HgRb2Cs2Sb2 (space group R-3m)
functional: r²SCAN+rVV10
cesium electric field gradient (Vzz): 0.99 ×10²¹ V/m²
ηQ(Cs): 0.00
unsigned quadrupole coupling constant (QCC) of Cs: 0.082 MHz
maximum cesium nuclear quadrupole resonance (NQR) frequency: 0.018 MHz
rubidium electric field gradient (Vzz): 5.48 ×10²¹ V/m²
ηQ(Rb): 0.00

In2Zn2LaCa2 (space group R-3m)
functional: DFT (r2SCAN)
calcium electric field gradient (Vzz): 1.11 ×10²¹ V/m²
ηQ(Ca): 0.00
unsigned quadrupole coupling constant (QCC) of Ca: 1.10 MHz
maximum calcium nuclear quadrupole resonance (NQR) frequency: 0.235 MHz
lanthanum electric field gradient (Vzz): 1.25 ×10²¹ V/m²
ηQ(La): 0.00

La2Ag2Sn (space group Immm)
functional: DFT (r2SCAN)
lanthanum electric field gradient (Vzz): -4.77 ×10²¹ V/m²
ηQ(La): 0.11
unsigned quadrupole coupling constant (QCC) of La: 23.8 MHz
maximum lanthanum nuclear quadrupole resonance (NQR) frequency: 5.09 MHz
silver electric field gradient (Vzz): 8.21 ×10²¹ V/m²
ηQ(Ag): 0.34

AuBaGe (space group P63/mmc)
functional: DFT (r2SCAN)
barium electric field gradient (Vzz): -9.24 ×10²¹ V/m²
ηQ(Ba): 0.00
unsigned quadrupole coupling constant (QCC) of Ba: 52.7 MHz
maximum barium nuclear quadrupole resonance (NQR) frequency: 26.4 MHz
germanium electric field gradient (Vzz): -6.78 ×10²¹ V/m²
ηQ(Ge): 0.00

AgTlKI3 (space group P21/m)
functional: r²SCAN+rVV10
silver electric field gradient (Vzz): 0.87 ×10²¹ V/m²
ηQ(Ag): 0.92

Sn2In8Zn (space group C2/m)
functional: DFT (r2SCAN)
zinc electric field gradient (Vzz): 3.73 ×10²¹ V/m²
ηQ(Zn): 0.57
unsigned quadrupole coupling constant (QCC) of Zn: 11.0 MHz
maximum zinc nuclear quadrupole resonance (NQR) frequency: 3.13 MHz
tin electric field gradient (Vzz): 5.57 ×10²¹ V/m²
ηQ(Sn): 0.71

Rh9NiMn2 (space group P4/mmm)
functional: DFT (r2SCAN)
manganese electric field gradient (Vzz): -0.95 ×10²¹ V/m²
ηQ(Mn): 0.00
unsigned quadrupole coupling constant (QCC) of Mn: 7.60 MHz
maximum manganese nuclear quadrupole resonance (NQR) frequency: 2.28 MHz
nickel electric field gradient (Vzz): 0.44 ×10²¹ V/m²
ηQ(Ni): 0.00

YbCuBi (space group P63mc)
functional: DFT (r2SCAN)
copper electric field gradient (Vzz): 0.73 ×10²¹ V/m²
ηQ(Cu): 0.00
unsigned quadrupole coupling constant (QCC) of Cu: 3.90 MHz
maximum copper nuclear quadrupole resonance (NQR) frequency: 1.95 MHz
bismuth electric field gradient (Vzz): 3.25 ×10²¹ V/m²
ηQ(Bi): 0.00

Al2Ga2Ni3 (space group R-3m)
functional: DFT (r2SCAN)
gallium electric field gradient (Vzz): -5.13 ×10²¹ V/m²
ηQ(Ga): 0.00
unsigned quadrupole coupling constant (QCC) of Ga: 21.2 MHz
maximum gallium nuclear quadrupole resonance (NQR) frequency: 10.6 MHz
aluminum electric field gradient (Vzz): 1.89 ×10²¹ V/m²
ηQ(Al): 0.00

NiGa2Al6 (space group Immm)
functional: DFT (r2SCAN)
nickel electric field gradient (Vzz): 1.15 ×10²¹ V/m²
ηQ(Ni): 0.18
unsigned quadrupole coupling constant (QCC) of Ni: 4.52 MHz
maximum nickel nuclear quadrupole resonance (NQR) frequency: 2.27 MHz
gallium electric field gradient (Vzz): -0.21 ×10²¹ V/m²
ηQ(Ga): 0.97

Fe2Ac2Ge2N (space group C2/m)
functional: DFT (r2SCAN)
actinium electric field gradient (Vzz): -9.21 ×10²¹ V/m²
ηQ(Ac): 0.77
iron electric field gradient (Vzz): 1.84 ×10²¹ V/m²
ηQ(Fe): 0.21
germanium electric field gradient (Vzz): 4.96 ×10²¹ V/m²
ηQ(Ge): 0.22

C10H9CuN3O6PV (space group P-1)
functional: r²SCAN+rVV10
copper electric field gradient (Vzz): -14.3 ×10²¹ V/m²
ηQ(Cu): 0.88
unsigned quadrupole coupling constant (QCC) of Cu: 76.0 MHz
maximum copper nuclear quadrupole resonance (NQR) frequency: 42.7 MHz
vanadium electric field gradient (Vzz): -4.63 ×10²¹ V/m²
ηQ(V): 0.63

InAu4Ag5 (space group C2/m)
functional: DFT (r2SCAN)
indium electric field gradient (Vzz): -1.96 ×10²¹ V/m²
ηQ(In): 0.14
unsigned quadrupole coupling constant (QCC) of In: 36.5 MHz
maximum indium nuclear quadrupole resonance (NQR) frequency: 6.08 MHz

Ni2YGe2 (space group I4/mmm)
functional: DFT (r2SCAN)
germanium electric field gradient (Vzz): 7.72 ×10²¹ V/m²
ηQ(Ge): 0.00
unsigned quadrupole coupling constant (QCC) of Ge: 36.6 MHz
maximum germanium nuclear quadrupole resonance (NQR) frequency: 6.10 MHz

PuNbO4 (space group C2/c)
functional: r²SCAN+U
niobium electric field gradient (Vzz): -10.0 ×10²¹ V/m²
ηQ(Nb): 0.11
unsigned quadrupole coupling constant (QCC) of Nb: 77.4 MHz
maximum niobium nuclear quadrupole resonance (NQR) frequency: 12.9 MHz

Pb2CmSbO6 (space group C2/c)
functional: DFT (r2SCAN)
lead electric field gradient (Vzz): -17.3 ×10²¹ V/m²
ηQ(Pb): 0.36
antimony electric field gradient (Vzz): 3.88 ×10²¹ V/m²
ηQ(Sb): 0.28
unsigned quadrupole coupling constant (QCC) of Sb: 50.9 MHz
maximum antimony nuclear quadrupole resonance (NQR) frequency: 15.0 MHz